Calculated properties

WCo5Ga4 [P4/mmm]; DFT (r2SCAN); states at the Fermi level: 0.27 per eV per atom